DFT results

| compound | space group | case | theory | remark | formation energy [eV atom⁻¹] |
|---|---|---|---|---|---|
| CaY2Si3O10 | P-1, #2 | - | DFT (r2SCAN) | - | -3.43 |
| cubic BaFeO3 | Pm-3m, #221 | - | r²SCAN+U | - | -2.16 |
| La3Bi2Se | P-3m1 | - | r²SCAN+rVV10 | - | -1.61 |
| K2NaLiSSe | Pmm2, #25 | - | r²SCAN+D3(BJ) | - | -1.39 |
| CaRuPb2O6 | R3, #146 | R3 chemical order, 43% hetero-pairs | r²SCAN+rVV10 | doubtful: it includes the strain energy of another functional's geometry | -1.62 |
| La2CuSi | Fm-3m, #225 | - | MS0 | - | -0.31 |
| LaCuAlGe2 | I-4m2 | - | DFT (r2SCAN) | - | -0.53 |
| Cu2InGaO4 | R-3m, #166 | 1/1 superlattice | SevenNet-0 (machine-learned potential) | - | -1.22 |
| CuPt2S4 | P2/m, #10 | - | DFT (r2SCAN) | - | -0.44 |
| CdHg3ZnS5 | R3m, #160 | - | rVV10 | doubtful: it includes the strain energy of another functional's geometry | -0.42 |
| Mg2YAu | Cmcm, #63 | - | DFT-PBEsol | - | -0.52 |
| Pd4NiAgSn2 | P4/nmm, #129 | - | TPSS | doubtful: it includes the strain energy of another functional's geometry | -0.41 |